DFT results

Compound; Space group; System; Theory; Remark; Result
PtInGa; Pnma; -; r2SCAN meta-GGA; -; "quadrupole coupling size (Ga) 9.26 MHz; highest NQR line (Ga) 4.63 MHz"
ScTiNi; P6̄2m; -; PBEsol+DMFT; -; "largest lasting moment of a d shell in the paramagnet 0.184 μB; largest instantaneous moment of a d shell 1.685 μB; mass enhancement of the quasiparticles 1.173"
Ca3Pd4Si4; Immm; -; r2SCAN meta-GGA; -; "nearest neighbours (Si–Si) 2.31 Å; nearest neighbours (Pd–Si) 2.38 Å; nearest neighbours (Ca–Si) 3.15 Å; nearest neighbours (Ca–Pd) 3.17 Å"
CaCu₄As₂; R3̄m; -; G0W0@r2SCAN; -; "lifetime of electrons at 2 eV by G0W0 12.7 fs; inelastic mean free path of electrons at 2 eV by G0W0 6.3 nm; inelastic mean free path of electrons at 5 eV by G0W0 1.8 nm; lifetime of holes at 2 eV by G0W0 9.7 fs; inelastic mean free path of holes at 2 eV by G0W0 2.29 nm"
K₃TaBr₈; P6₃mc; -; r2SCAN+rVV10; -; "quadrupole coupling size (Ta) 62.8 MHz; highest NQR line (Ta) 13.4 MHz"
La2Pd2O5; P42/m; Mg on La's site; r2SCAN with HSE06 band edges; further charges may be stable; "zero phonon line (electron capture at charge 0) 2.36 eV; relaxation energy (electron capture at charge 0) 0.35 eV; mean phonon energy (electron capture at charge 0) 33 meV; lower bound on the Huang Rhys factor (electron capture at charge 0) 10.6; classical barrier to nonradiative capture (electron capture at charge 0) 2.85 eV; emission peak if radiative (electron capture at charge 0) 2.01 eV"
Y₂Zn₄GaAl₃; P4̄m2; -; r2SCAN meta-GGA; -; "shear modulus 50.5 GPa; Young's modulus 126 GPa; Poisson ratio 0.25; density 5.39 g/cm³; hydrostatic bulk modulus 84.7 GPa; universal anisotropy index 0.17"
MgGaON; Pca2₁; -; r2SCAN meta-GGA; -; "largest shear thickness coupling k2 8.3 %; largest clamped film e31f 0.97 C/m²; largest harvesting figure 12.1 GPa"
HfWO₄; Cmmm; -; HSE06 hybrid DFT; -; sizes of the largest moments within atomic spheres (W) 0.90 μB
Ag₃Sc₃AlSe₈; R3̄m; -; r2SCAN meta-GGA; -; "interband ε2 (3 eV) 4.8; interband ε2 (5 eV) 7.8"
RhNpO₄; I4₁md; -; r2SCAN+U; -; "electrons per atom (filled shells, O 2p) 4.6; band centre from the valence band top (filled shells, O 2p) -3.89 eV"
HfTiPd; Pnma; -; TASK; -; density of states within about 0.4 eV of the Fermi level 0.917 states/eV per atom
Ca₁₃Mg₂; P1̄; -; r2SCAN meta-GGA; -; "nearest neighbours (Ca–Mg) 3.44 Å; nearest neighbours (Ca–Ca) 3.57 Å"
K₂Sr₃I₈; C2/m; -; r2SCAN+rVV10; -; "energy above hull 41 meV/atom; cohesive energy 3.32 eV/atom; density 3.57 g/cm³; formation energy with spin-orbit coupling -1.822 eV/atom"
Ce₂PmHoN₄; P2/m; -; r2SCAN meta-GGA; -; "nearest neighbours (Ce–N) 2.48 Å; nearest neighbours (Ho–N) 2.48 Å; nearest neighbours (Pm–N) 2.54 Å"
hexagonal MoSe₂(0001) with an orthorhombic BaPdS₂(010) overlayer; -; -; r2SCAN+rVV10; -; "work of separation 0.435 J/m²; shortest distance across 3.50 Å; interface dipole -0.844 eV"